SrY₂Te₄ in P2/m, monoclinic was studied in hybrid DFT (HSE06), where its conventional cell volume equals 258.7 Å³, its number of atoms in the cell equals 7 and its volume per atom equals 36.95 Å³. Ca₄NPTe in Cmcm, orthorhombic was studied in DFT-LDA, where its cell volume V equals 642.7 Å³, its number of atoms in the cell equals 28 and its volume per atom equals 22.95 Å³. Within DFT (PBEsol), PtCoRh₃Ni₃ in Pmm2, orthorhombic is found to have a unit cell volume of 98.51 Å³ and a number of atoms in the cell of 8. VPd₂Cd in Cmmm, orthorhombic was studied in SevenNet-0 (machine-learned potential), where its volume of the conventional unit cell (8 atoms) equals 127.2 Å³ and its volume per atom equals 15.90 Å³. ScAl₃N₄ in P4̄3m, cubic was studied in MACE-MPA-0 (machine-learned potential), where its unit-cell volume equals 92.82 Å³, its number of formula units Z equals 1 and its volume per atom equals 11.60 Å³. Within DFT (PBEsol), Ti₂Cu₃ in I4/mmm, tetragonal is found to have a unit cell volume (Z = 2) of 133.9 Å³. Within DFT (r2SCAN), LuWN₃ in P2₁/m, monoclinic is found to have a cell volume V of 148.1 Å³, a number of formula units Z of 2 and a volume per atom of 14.81 Å³. Within DFT-LDA, La₂Ti₃AuSi₄ in P4̄m2, tetragonal is found to have a volume of the unit cell of 186.7 Å³ and a number of atoms in the cell of 10.